Formula & Space group & Method & Result \\
\hline
Bi1 Cu1 Li2 S4 & I4̄2m, no. 121 & r²SCAN+SOC & unit cell volume (Z = 2) 343.0 Å³ \\
Ni2 Ru2 Si3 V1 & P4̄m2, no. 115 & DFT-PBEsol & unit cell volume 96.20 Å³; number of formula units Z 1 \\
Hg4 S4 Sr1 Te1 & C2, no. 5 & r²SCAN+rVV10 & unit cell volume 532.2 Å³; number of formula units Z 2; volume per atom 26.61 Å³ \\
Ru2 Ti1 V1 & P4/mmm, no. 123 & DFT-r2SCAN & unit cell volume 55.57 Å³; number of atoms in the cell 4 \\
Br6 Ni1 Sr2 & P2₁/c, no. 14 & r²SCAN+U+rVV10 & unit cell volume 511.0 Å³; number of atoms in the cell 18; volume per atom 28.39 Å³ \\
Cr4AlB6 & Cmmm & DFT-r2SCAN & unit cell volume (22 atoms) 186.8 Å³ \\
PtCu3 & Pmmm & PET-OMAD-S (machine-learned potential) & unit cell volume 49.45 Å³; number of formula units Z 1 \\
MoH₂ (molybdenum dihydride) & P6₃mc, no. 186 & DFT-r2SCAN & unit cell volume 41.76 Å³; number of formula units Z 2; volume per atom 6.960 Å³ \\